PtSnS (Pca2_1, #29) was studied in r²SCAN+rVV10, where its highest hole effective mass in any crystal direction equals 0.76 m_0, its energy separation to the next band at the valence band maximum equals 0.73 eV, its smallest vertical gap to the next band up among states near the conduction band edge equals 0.26 eV, its closest approach in energy of the top valence band to the next lower band around the VBM equals 0.19 eV and its maximum electron or hole effective mass over all directions equals 0.76 m_0.
Within DFT-r2SCAN, AgSbSe2 (C2/c) is found to have a highest hole effective mass in any crystal direction of 1.24 m_0, an energy separation to the next band at the valence band maximum of 0.32 eV, a smallest vertical gap to the next band up among states near the conduction band edge of 0.07 eV, a closest approach in energy of the top valence band to the next lower band around the VBM of 0.17 eV and a maximum electron or hole effective mass over all directions of 3.38 m_0.
Within DFT-r2SCAN, half-Heusler TiRhSb is found to have a highest hole effective mass in any crystal direction of 0.94 m_0, an energy separation to the next band at the valence band maximum of 0.00 eV, a smallest vertical gap to the next band up among states near the conduction band edge of 0.15 eV and a closest approach in energy of the top valence band to the next lower band around the VBM of 0.00 eV.
CaSnAsBr3 (P3m1, #156) was studied in r²SCAN+rVV10 (remark: or more), where its highest hole effective mass in any crystal direction equals 50 m_0.
Sn2Te3I4 (P-3m1, #164) was studied in DFT-r2SCAN, where its highest hole effective mass in any crystal direction equals 9.52 m_0, its energy separation to the next band at the valence band maximum equals 0.34 eV, its smallest vertical gap to the next band up among states near the conduction band edge equals 0.40 eV, its closest approach in energy of the top valence band to the next lower band around the VBM equals 0.09 eV and its average in-plane electron effective mass (r2SCAN) equals 0.22 m_0.
antimony selenide iodide (Pnma, #62) was studied in r²SCAN+rVV10, where its highest hole effective mass in any crystal direction equals 1.57 m_0, its m*_DOS,h equals 3.59 m_0, its energy separation to the next band at the valence band maximum equals 0.09 eV, its closest approach in energy of the top valence band to the next lower band around the VBM equals 0.00 eV and its averaged effective mass of the heavier carrier type (electron or hole) equals 1.21 m_0.
Within DFT-r2SCAN, antimony oxysulfide (P2_1/m, #11) is found to have a highest hole effective mass in any crystal direction of 37.56 m_0, an energy separation to the next band at the valence band maximum of 0.19 eV, a smallest vertical gap to the next band up among states near the conduction band edge of 0.00 eV, a closest approach in energy of the top valence band to the next lower band around the VBM of 0.08 eV and a r²SCAN mean in-plane hole mass of 0.10 m_0.
Within a calculation of effective masses (r²SCAN on HSE06's structure, without spin-orbit coupling), KMgSb (P4/nmm, #129) (remark: or more) is found to have a highest hole effective mass in any crystal direction of 50 m_0.
NaCdAs (Pnma, #62) was studied in r²SCAN+rVV10, where its highest hole effective mass in any crystal direction equals 0.84 m_0, its energy separation to the next band at the valence band maximum equals 0.00 eV, its smallest vertical gap to the next band up among states near the conduction band edge equals 0.53 eV, its closest approach in energy of the top valence band to the next lower band around the VBM equals 0.00 eV, its averaged effective mass of the heavier carrier type (electron or hole) equals 0.63 m_0 and its electron vs. hole anisotropy contrast equals 1.4.
SrGa2P2 (P63/mmc) was studied in DFT-r2SCAN, where its highest hole effective mass in any crystal direction equals 0.39 m_0, its energy separation to the next band at the valence band maximum equals 1.48 eV, its smallest vertical gap to the next band up among states near the conduction band edge equals 0.00 eV and its closest approach in energy of the top valence band to the next lower band around the VBM equals 1.34 eV.
Within r²SCAN+rVV10, Lu2SnSe4 (Fd-3m) is found to have a highest hole effective mass in any crystal direction of 0.60 m_0, an energy separation to the next band at the valence band maximum of 0.00 eV, a smallest vertical gap to the next band up among states near the conduction band edge of 0.00 eV, a closest approach in energy of the top valence band to the next lower band around the VBM of 0.00 eV and an averaged effective mass of the heavier carrier type (electron or hole) of 0.68 m_0.
InAlTeO6 (P312) was studied in a calculation of effective masses (r²SCAN on HSE06's structure, without spin-orbit coupling), where its highest hole effective mass in any crystal direction equals 20.01 m_0, its energy separation to the next band at the valence band maximum equals 0.48 eV and its closest approach in energy of the top valence band to the next lower band around the VBM equals 0.01 eV.
willemite-II Si3N4 (I-43d) was studied in DFT-r2SCAN, where its highest hole effective mass in any crystal direction equals 1.46 m_0, its energy separation to the next band at the valence band maximum equals 0.73 eV, its smallest vertical gap to the next band up among states near the conduction band edge equals 0.01 eV and its closest approach in energy of the top valence band to the next lower band around the VBM equals 0.00 eV.